Calculated properties

Task: estimate the r²SCAN result for neutral antisite In on the Pd sublattice (In_Pd) in InCuPd2Sc4 (space group No. 166) (32-atom host supercell).
Answer: electronic DOS in a window of about ±0.4 eV centered on the Fermi energy 0.650 states/eV per atom

Task: estimate the r²SCAN result for Au2ZnSn (space group Pmmn).
Answer: V/N 20.1 Å³/atom

Q: What does r²SCAN give for Al4Np (space group No. 74)?
A: The ρλ product along the least favorable axis is 43.2 ×10⁻¹⁶ Ω m².

Q: What does HSEsol+SOC give for a (0001) slab of Sn2Ta (space group No. 181) (14.8 Å thick) (remark: doubtful: it includes the strain energy of another functional's geometry)?
A: The surface energy per unit area is 1.49 J m⁻².

Task: estimate the r²SCAN result for Tl3K2 (space group No. 139).
Answer: density ρ 5.944 g/cm3, nearest-neighbor distance averaged over all atoms 3.237 Å, cell length a 7.125 Å, cell length c 15.22 Å and mean distance between the Tl site and its first-shell neighbors 3.120 Å

Q: What does r²SCAN give for Ru3Ta (space group No. 187)?
A: The electron–phonon coupling constant λ is 1.15, the percentage of the electron-phonon coupling constant λ from the three lowest branches is 59 %, the Tc is 8.3 K, the superconducting Tc from anisotropic theory is 8.6 K, the superconducting transition temperature from the McMillan formula is 8.4 K and the superconducting transition temperature from the Allen–Dynes formula is 9.1 K.

Task: estimate the r2SCAN+U result for vanadium(IV) oxide(B) (space group No. 12).
Answer: modulus of elasticity in shear 63 GPa and Young's modulus 169 GPa

Task: estimate the r2SCAN+rVV10 with HSE06 band edges result for Pm-3m YB6(110) deposited on I-43d Bi4Si3O12(110) (remark: this method failed a lab check: a barrier's change between two metals on one substrate).
Answer: n-type Schottky barrier height 2.07 eV and p-type Schottky barrier height 2.76 eV

Q: What does HSE06+BSE give for N (elemental nitrogen) (space group No. 20) (under 1 GPa)?
A: The electron–hole binding energy of the lowest direct excitonic state is 5.883 eV, the first bright exciton energy EX is 7.643 eV, the onset of the high-absorption region (α ≥ 10/μm) is 7.584 eV, the power reflection coefficient at 589 nm is 3.379 % and the refractive index at a wavelength of 589 nm is 1.450.
Experiment gives N2 (solid) at ambient pressure a refractive index of 1.22 (at 488 nm, 60 K).

Q: What does r2SCAN+rVV10 give for Bi4ZnLa2 (space group No. 115)?
A: The La 5d partial density of states at the Fermi level per eV per La atom is 0.19, the La 4f partial density of states at the Fermi level per eV per La atom is 0.092, the Zn 3d partial density of states at the Fermi level per eV per Zn atom is 0.007, the Bi 6s partial density of states at the Fermi level per eV per Bi atom is 0.021 and the Bi 6p partial density of states at the Fermi level per eV per Bi atom is 0.38.

Task: estimate the r2SCAN+rVV10 result for AgNaRbP (space group No. 11).
Answer: energy above the convex hull 31 meV per atom, cohesive energy Ec 2.55 eV per atom and density ρ 3.77 g/cm3

Task: estimate the r²SCAN result for ZnPd4Sr2Si3 (space group No. 115).
Answer: superconducting energy gap 0.39 meV, relative spread of SC gap values 44 %, λL 55 nm, coherence length ξ 180 nm, phonon-enhanced Sommerfeld coefficient 19 mJ/(K² mol of formula units) and spin-summed Fermi-level DOS 0.48 per eV per atom